Calculated properties

## HoVO4 (I41/amd)
DFT-r2SCAN results
α<sub>e</sub>: 2.70
polaronic binding energy of a conduction electron: 173 meV
polaron-renormalized electron effective mass: 2.1 m_e
Frohlich coupling strength for holes: 5.64
effective LO phonon energy ħω_LO: 62 meV

## Cu<sub>3</sub>Pt<sub>4</sub>Ir (I4/mmm, no. 139)
DFT-r2SCAN results
Ir-5d N(E<sub>F</sub>) per eV per Ir atom: 0.95
Pt-5d N(E<sub>F</sub>) per eV per Pt atom: 0.45
Cu-3d N(E<sub>F</sub>) per eV per Cu atom: 0.23

## MgCN<sub>2</sub> (R-3m, no. 166)
derived from diffusion Monte Carlo on cohesion (with LDA's fixed nodes) and from the RPA on formation and cohesion (on r2SCAN's orbitals) results
amount by which the random phase approximation underestimates the cohesive energy: 0.26 eV/atom

## Fe<sub>2</sub>LuBaO<sub>5</sub> (P4/mmm, no. 123)
PBEsol+DMFT results
long-time d-shell moment in the paramagnet (maximum over sites): 4.056 Bohr magnetons
largest instantaneous d-shell moment m<sub>inst</sub>: 4.126 Bohr magnetons

## Ag2ZnSiTe4 (I-42m)
DFT-HSE06 results
calculated minimum vertical gap between the valence and conduction bands: 0.93 eV

## VFe4AlSi2 (R-3m), Ta substituting for V, 1 in 4
PET-OMat-S (machine-learned potential) results
substitution energy E<sub>sub</sub>: 0.52 eV

## Ca8AgIn2 (C2/m)
DFT-r2SCAN results
Ag 4d orbital occupancy per atom: 9.9
DOS-weighted average of E − E<sub>F</sub> over occupied Ag 4d states: -4.78 eV
In 5s orbital occupancy per atom: 1.7
DOS-weighted average of E − E<sub>F</sub> over occupied In 5s states: -5.19 eV
In 5p orbital occupancy per atom: 3.9
DOS-weighted average of E − E<sub>F</sub> over occupied In 5p states: -1.11 eV

## Cs3CuGeTe4 (P212121)
DFT-r2SCAN results
calculated band gap E<sub>g</sub>: 0.90 eV